Calculated properties

Crystal & Functional & Remark & Metal work function after separation from the dielectric [eV] & Unrelaxed work of separation [J/m^2] \\
\hline
interface between Cr$_3$Hf and a-ZrO$_2$ & r²SCAN & a learned potential made the glass & 3.663 & 3.603 \\